Compound, Symmetry, Theory, Result
LaNiAgSi₂, P4/nmm, r2SCAN meta-GGA, elastic stiffness C11 204 GPa; elastic stiffness C12 57.0 GPa; elastic stiffness C13 81.6 GPa; elastic stiffness C33 185 GPa; elastic stiffness C44 82.6 GPa; elastic stiffness C66 54.8 GPa
Ti₈Rh₃Pd, P4/mmm, r2SCAN meta-GGA, elastic stiffness C11 286 GPa; elastic stiffness C12 106 GPa; elastic stiffness C13 127 GPa; elastic stiffness C33 218 GPa; elastic stiffness C44 97.0 GPa; elastic stiffness C66 78.1 GPa
Mn4PdS8, C2/m, r2SCAN meta-GGA, elastic stiffness C46 -3.7 GPa
MgV5O10, P1, r2SCAN+U, elastic stiffness C45 -7.4 GPa; elastic stiffness C46 -9.7 GPa; elastic stiffness C56 3.1 GPa
Ta₂IrSe₆, C2/m, r2SCAN+rVV10, elastic stiffness C46 15.8 GPa
Y₄SiPS₂, P2/m, r2SCAN meta-GGA, elastic stiffness C11 154 GPa; elastic stiffness C12 42.4 GPa; elastic stiffness C13 52.3 GPa; elastic stiffness C22 157 GPa; elastic stiffness C23 54.9 GPa; elastic stiffness C33 147 GPa
silicon, P2₁/m, r2SCAN meta-GGA, elastic stiffness C44 56.3 GPa; elastic stiffness C55 53.4 GPa; elastic stiffness C66 66.7 GPa; elastic stiffness C15 -6.0 GPa; elastic stiffness C25 9.6 GPa; elastic stiffness C35 0.9 GPa
Ba₄NiSbO₈, Cmmm, r2SCAN+U, elastic stiffness C11 195 GPa; elastic stiffness C12 62.4 GPa; elastic stiffness C13 49.3 GPa; elastic stiffness C22 183 GPa; elastic stiffness C23 59.0 GPa; elastic stiffness C33 195 GPa
Sr₂RhAu, P2₁/m, r2SCAN meta-GGA, elastic stiffness C44 24.0 GPa; elastic stiffness C55 20.3 GPa; elastic stiffness C66 26.5 GPa; elastic stiffness C15 1.4 GPa; elastic stiffness C25 -3.9 GPa; elastic stiffness C35 -3.7 GPa
ZnInGaSe₃S, P1, r2SCAN+rVV10, elastic stiffness C44 35.2 GPa; elastic stiffness C55 34.9 GPa; elastic stiffness C66 30.7 GPa; elastic stiffness C14 0.3 GPa; elastic stiffness C15 3.2 GPa; elastic stiffness C16 -1.9 GPa
YbAg, Pm3̄m, r2SCAN meta-GGA, elastic stiffness C11 73.5 GPa; elastic stiffness C12 43.3 GPa; elastic stiffness C44 29.8 GPa
La₂Co₂Al, C2/c, r2SCAN meta-GGA, elastic stiffness C44 20.6 GPa; elastic stiffness C55 14.4 GPa; elastic stiffness C66 25.4 GPa; elastic stiffness C15 -3.5 GPa; elastic stiffness C25 -4.7 GPa; elastic stiffness C35 -12.9 GPa
YMn₂Ge₂, I4/mmm, r2SCAN meta-GGA, elastic stiffness C11 156 GPa; elastic stiffness C12 47.4 GPa; elastic stiffness C13 49.8 GPa; elastic stiffness C33 157 GPa; elastic stiffness C44 50.0 GPa; elastic stiffness C66 49.7 GPa
Sr2ZnRhO6, R-3, r2SCAN meta-GGA, elastic stiffness C15 13.7 GPa
LaMg₁₁Pd, C2/m, r2SCAN meta-GGA, elastic stiffness C44 44.0 GPa; elastic stiffness C55 26.6 GPa; elastic stiffness C66 18.5 GPa; elastic stiffness C15 2.1 GPa; elastic stiffness C25 -6.0 GPa; elastic stiffness C35 2.0 GPa
ZnInGa5, P4/mmm, r2SCAN meta-GGA, elastic stiffness C11 74.6 GPa; elastic stiffness C12 42.2 GPa; elastic stiffness C13 42.5 GPa; elastic stiffness C33 76.3 GPa; elastic stiffness C44 5.5 GPa; elastic stiffness C66 5.3 GPa